Q: What does r2SCAN give for CeCo₂Al₈ [Pbam, No. 55]?
A: The minimum Co–Al interatomic distance is 2.30 angstrom and the minimum Ce–Al interatomic distance is 3.11 angstrom.

Task: estimate the r2SCAN result for HfMnIr₂ [Pmmm, No. 47].
Answer: minimum Mn–Ir interatomic distance 2.71 angstrom and minimum Hf–Ir interatomic distance 2.78 angstrom

Task: estimate the r2SCAN result for Sm₃SbO₇ [Cmcm, No. 63].
Answer: minimum Sb–O interatomic distance 1.98 angstrom and minimum Sm–O interatomic distance 2.26 angstrom

Task: estimate the r²SCAN+rVV10 result for Bi₄Te₃Se₃ [Cm, No. 8].
Answer: minimum Bi–Se interatomic distance 2.85 angstrom and minimum Bi–Te interatomic distance 3.03 angstrom